{"formula": "Cd4TeSe2S", "sg": "I-42m", "case": "F substituting for Te (FTe), at the defect's most favorable μ limit", "xc": "r2SCAN+rVV10 with HSE06 band edges", "remark": "further charges may be stable", "defect formation energy at the valence band maximum (q = +1) [eV]": 0.05, "defect formation energy at the valence band maximum (q = -1) [eV]": 3.02}
{"formula": "parawollastonite (calcium metasilicate)", "experimental value": "refractive index = 1.63 (wollastonite, monoclinic, at 589 nm, mean index, natural mineral), size of the birefringence = 0.015 (wollastonite, monoclinic, at 589 nm, mean value, natural mineral)", "xc": "r2SCAN shifted to the HSE06 gap", "refractive index in the long-wavelength limit": 1.62, "optical permittivity ε_opt": 2.63, "refractive index at a wavelength of 589 nm": 1.63, "birefringence in the long-wavelength limit": 0.011, "birefringence (λ = 589 nm)": 0.012, "Abbe number": 69}
{"formula": "kesterite Cu2ZnGeTe4", "case": "(110) in-plane biaxial strain of -0.5%", "xc": "GGA-PBEsol", "atomic volume [Å³/atom]": 26}
{"formula": "Eu6SeO12", "sg": "R-3", "xc": "r²SCAN", "V_zz(Se) [×10²¹ V/m²]": 0.45, "asymmetry parameter of the electric field gradient at Se": 0.00}
{"formula": "Na2HgSnCl6", "sg": "R3", "xc": "r2SCAN + SOC", "r2SCAN band gap with spin-orbit coupling [eV]": 1.93}
{"formula": "YPd2", "sg": "Cmcm", "xc": "r²SCAN", "interband imaginary permittivity ε″ at 3 eV": 12, "interband imaginary permittivity ε″ at 5 eV": 9.8}
{"formula": "zinc telluride (ZnTe)", "case": "interstitial Sn (Sn_i) diffusion, q = 0", "xc": "r²SCAN", "remark": "this method missed its lab check", "three-dimensional diffusion barrier [eV]": 0.35}
{"formula": "ScNiSb2", "sg": "P4/nmm", "xc": "r²SCAN", "interband imaginary permittivity ε″ at 0.5 eV": 98, "interband imaginary permittivity ε″ at 0.75 eV": 52, "interband imaginary permittivity ε″ at 1 eV": 31, "interband imaginary permittivity ε″ at 1.25 eV": 25, "interband imaginary permittivity ε″ at 1.5 eV": 19, "interband imaginary permittivity ε″ at 2 eV": 21}
{"formula": "AlSiS", "sg": "R-3m", "case": "300 K", "xc": "r2SCAN+rVV10", "median mean free path of heat-carrying phonons [nm]": 80, "median heat-carrier speed [km s⁻¹]": 3.3, "median phonon scattering time for heat-carrying modes [ps]": 23}
{"formula": "ErCu2Ge2", "sg": "I4/mmm", "xc": "r²SCAN", "rms thermal displacement of Er atoms parallel to c at 298 K [Å]": 0.094, "298 K rms displacement ⟨u_⊥c²⟩^(1/2) of erbium atoms [Å]": 0.076, "rms thermal displacement of Cu atoms parallel to c at 298 K [Å]": 0.095, "298 K rms displacement ⟨u_⊥c²⟩^(1/2) of copper atoms [Å]": 0.098, "rms thermal displacement of Ge atoms parallel to c at 298 K [Å]": 0.078, "298 K rms displacement ⟨u_⊥c²⟩^(1/2) of germanium atoms [Å]": 0.086}
{"formula": "EuMn7O12", "sg": "Im-3", "xc": "r2SCAN+U", "real part ε_1 of the complex permittivity for 633 nm light": 1.8, "absorptive part ε_2 of the complex permittivity for 633 nm light": 2.3}
{"formula": "EuAl2", "sg": "Fd-3m", "case": "(111) surface, ending in Al over Eu", "xc": "r²SCAN", "electron work function [eV]": 3.4}
{"formula": "Ca6Mg2In", "sg": "P-3m1", "xc": "r²SCAN", "reflectance (λ = 450 nm) [%]": 55, "reflectance (λ = 550 nm) [%]": 67, "reflectance (λ = 633 nm) [%]": 70, "reflectance (λ = 650 nm) [%]": 71}
{"formula": "YNaSn2S4", "sg": "P2/m", "xc": "PET-MAD-S 1.6 (machine-learned potential)", "formation energy per atom [eV/atom]": -1.2}
{"formula": "a-Sb24Si13Te63", "xc": "r2SCAN with HSE06's shift", "remark": "a learned potential made the glass", "refractive index (1550 nm)": 3.935}
{"formula": "Rb2SnVI6", "sg": "Fm-3m", "xc": "r2SCAN+U+rVV10", "shortest V–I distance [Å]": 2.85, "shortest Sn–I distance [Å]": 3.08, "shortest Rb–I distance [Å]": 4.19}
{"formula": "Er2V2O7", "sg": "Fd-3m", "case": "(331) surface", "xc": "r²SCAN", "γ_surf [J m⁻²]": 1.1}
{"formula": "KRh2P2", "sg": "I4/mmm", "xc": "r²SCAN", "CIE 1976 lightness": 66, "CIELAB a*": 1, "b* value": -11, "chroma C*": 11}
{"formula": "Ca2Pd6Sb", "sg": "R-3m", "xc": "r²SCAN", "formation energy per atom [eV/atom]": -0.6}
{"formula": "cubic ScAs (100)/half-Heusler TmNiSb (100) interface", "xc": "r2SCAN+rVV10 with HSE06 band edges", "remark": "this method failed a lab check: a barrier's change between two metals on one substrate; 4f levels left out", "Schottky barrier to the conduction band [eV]": 0.31, "Schottky barrier to the valence band [eV]": 0.08}
{"formula": "CoCu4Sn", "sg": "F-43m", "xc": "GGA-PBEsol", "remark": "not the ground state", "softest optical mode frequency at q = 0 (negative if unstable) [cm-1]": 34.12}
{"formula": "La2ReO5", "sg": "I4/m", "xc": "r2SCAN + SOC", "remark": "The undoped crystal's own electrons and holes change the coefficient by 10 μV/K or more up to 10¹⁹ per cm³ at 900 K, and the second set's often at heavier doping and lower temperature too. Those values hang on the gap, and on giving electrons and holes the same relaxation time. r2SCAN usually makes a gap too narrow. HSE06 gives these bands a gap of 1.98 eV", "intrinsic electrical conductivity divided by the relaxation time at 600 K [×10¹⁸ per Ω m s]": 0.00018, "intrinsic electrical conductivity divided by the relaxation time at 900 K [×10¹⁸ per Ω m s]": 0.0096}
{"formula": "RbCdZrF7", "sg": "Cmcm", "case": "valence-band holes", "xc": "r2SCAN + SOC", "remark": "The holes are so heavy that they may hop rather than move in bands, which the calculation assumes", "thermoelectric power (TEP) at 900 K with doping of 1e+18 per cubic centimetre [μV/K]": 824, "thermoelectric power (TEP) at 900 K with doping of 1e+19 per cubic centimetre [μV/K]": 626, "thermoelectric power (TEP) at 900 K with doping of 1e+20 per cubic centimetre [μV/K]": 427, "thermoelectric power (TEP) at 900 K with doping of 1e+21 per cubic centimetre [μV/K]": 224}
{"formula": "InYTe2", "sg": "Cm", "xc": "HSE", "calculated energy gap [eV]": 0.5}